Computed values

NiZn0.762Sc0.238Sb (F-43m), random-alloy phase
functional: DFT (r2SCAN)
average Ni–Zn nearest-neighbor distance: 2.56 Å
average Ni–Sc nearest-neighbor distance: 2.61 Å

Co2Mn0.75Ta0.25Al (Fm-3m), random-alloy phase
functional: DFT (r2SCAN)
average Co–Mn nearest-neighbor distance: 2.48 Å
average Co–Ta nearest-neighbor distance: 2.49 Å

AgIn0.5Rh0.5O2 (R-3m), random-alloy phase
functional: DFT (r2SCAN)
average In–O nearest-neighbor distance: 2.17 Å
average Rh–O nearest-neighbor distance: 2.06 Å

Y1.5Sc4.5WO12 (R-3), random-alloy phase
functional: DFT (r2SCAN)
average Y–O nearest-neighbor distance: 2.26 Å
average Sc–O nearest-neighbor distance: 2.14 Å

CaIr0.25Pt0.75O3 (Cmcm), random-alloy phase
functional: DFT (r2SCAN)
average Ir–O nearest-neighbor distance: 2.02 Å
average Pt–O nearest-neighbor distance: 2.04 Å

(Fe0.25Ti0.75)2O3 (R-3c), random-alloy phase
functional: r2SCAN+U
average Fe–O nearest-neighbor distance: 2.15 Å
average Ti–O nearest-neighbor distance: 2.04 Å

Ni0.254Pd0.746 (Fm-3m), random-alloy phase
functional: DFT (r2SCAN)
average Ni–Ni nearest-neighbor distance: 2.69 Å
average Ni–Pd nearest-neighbor distance: 2.68 Å
average Pd–Pd nearest-neighbor distance: 2.74 Å

SrW0.9Mo0.1O4 (I4_1/a), random-alloy phase
functional: DFT (r2SCAN)
average W–O nearest-neighbor distance: 1.79 Å
average Mo–O nearest-neighbor distance: 1.77 Å

Al0.923B0.077P (F-43m), random-alloy phase
functional: DFT (r2SCAN)
average Al–P nearest-neighbor distance: 2.37 Å
average B–P nearest-neighbor distance: 2.07 Å